DFT results

When trigonal Rb3Eu(PO4)2 (space group P-3m1, #164) is calculated with r2SCAN meta-GGA, the field gradient Vzz (P) is -2.54 ×10²¹ V/m² and the field gradient's asymmetry (P) is 0.00.